Crystal  Symmetry  Method  Remark  Total magnetic moment [μB/formula unit]
FePd  Pm-3m  PBEsol  not the ground state  3.38